Formula & Space group & System & Theory & Remark & Transition level ε(+/0) measured from the VBM [eV] & Transition level ε(+/0) measured down from the CBM [eV] \\
\hline
hafnium zirconium oxide HfZrO$_{4}$ & Pc & lanthanum–yttrium defect pair (La$_\text{Hf}$–Y$_\text{Zr}$), alloy in an ordered configuration & HSE06 & the host may rearrange around La_Hf–Y_Zr(+1) & 0.57 & 5.02 \\